Simulation summary

r2SCAN meta-GGA gives Ba6Lu2W3O18 in R-3m, #166 a vibrational entropy at 50 K of 72 J/(mol K), a vibrational entropy at 100 K of 232 J/(mol K), a vibrational entropy at 200 K of 516 J/(mol K), a vibrational entropy at 298 K of 734 J/(mol K), a vibrational entropy at 600 K of 1180 J/(mol K) and a vibrational entropy at 1000 K of 1537 J/(mol K).